DFT results

crystal  symmetry  case  method  result
rhombohedral Ca3(AsO4)2 (calcium arsenate)  R-3m  electron carriers  r2SCAN + SOC  Seebeck coefficient at 600 K (doping 1e+18 per cm³) -481 μV/K; Seebeck coefficient at 600 K (doping 1e+19 per cm³) -286 μV/K; Seebeck coefficient at 600 K (doping 1e+20 per cm³) -116 μV/K
NZP-type BaTi4(PO4)6  -  -  DFT-r2SCAN  electron mass (in the ab plane) 26 m_e; electron mass (along c) 13 m_e